Simulation summary

Sc5HfAg4 [P4/mmm] was studied in PBEsol, where its density of electronic states g(E) within roughly 0.2 eV on either side of the Fermi level equals 0.976 states/eV per atom, its G_Hill equals 37.40 GPa, its E_VRH equals 98.36 GPa, its stiffness matrix element C11 equals 126.3 GPa, its stiffness matrix element C12 equals 65.49 GPa and its stiffness matrix element C13 equals 74.55 GPa. Pr2O2Te(101) surface [I4/mmm, tetragonal] (7.6 Å film) was studied in PBEsol+SOC, where its density of electronic states g(E) within roughly 0.2 eV on either side of the Fermi level equals 2.418 states/eV per atom, its maximum spin magnetic moment on a single atom equals 1.859 μ_B and its magnitude of the largest atomic orbital magnetic moment equals 1.561 μ_B. Within HSE06, Pd6SnTe2(100) surface [I4mm, tetragonal] (6.0 Å film) is found to have a density of electronic states g(E) within roughly 0.2 eV on either side of the Fermi level of 0.322 states/eV per atom. Within EV93, PrFeSi [P4/nmm] is found to have a density of electronic states g(E) within roughly 0.2 eV on either side of the Fermi level of 2.265 states/eV per atom and a maximum spin magnetic moment on a single atom of 0.024 μ_B. BaMgPd2Zn [I-4m2, tetragonal] was studied in LDA, where its density of electronic states g(E) within roughly 0.2 eV on either side of the Fermi level equals 0.370 states/eV per atom. Within HISS, Pd2In3 [P-3m1, trigonal] (+2% uniaxial strain along [11-20]) is found to have a density of electronic states g(E) within roughly 0.2 eV on either side of the Fermi level of 0.219 states/eV per atom, an elastic strain energy of 2.662 meV/atom and a uniaxial tensile stress (negative in compression) of 2.317 GPa. Zr2TaN3 [Immm, orthorhombic] was studied in HISS, where its density of electronic states g(E) within roughly 0.2 eV on either side of the Fermi level equals 0.275 states/eV per atom. Within rSCAN, VPd2Au [P4/mmm, tetragonal] (+1.5% uniaxial strain along [100]) is found to have a density of electronic states g(E) within roughly 0.2 eV on either side of the Fermi level of 0.843 states/eV per atom and an average electron speed at the Fermi level of 4.198 10⁵ m/s. Within r2SCAN+D3(BJ), Pt3SSe2Te3 [P3m1, trigonal] (+2% uniaxial strain along [1-100]) (remark: doubtful) is found to have a density of electronic states g(E) within roughly 0.2 eV on either side of the Fermi level of 0.291 states/eV per atom. Within HSE06, Ni2Se3 [R-3m, rhombohedral] is found to have a density of electronic states g(E) within roughly 0.2 eV on either side of the Fermi level of 0.492 states/eV per atom. NiCu2 [I4/mmm, tetragonal] was studied in HSE06, where its density of electronic states g(E) within roughly 0.2 eV on either side of the Fermi level equals 0.392 states/eV per atom and its average electron speed at the Fermi level equals 7.511 10⁵ m/s. Within LDA, Cu2CdSnS2Te2 [Fmm2] (at 2 GPa) is found to have a density of electronic states g(E) within roughly 0.2 eV on either side of the Fermi level of 0.079 states/eV per atom.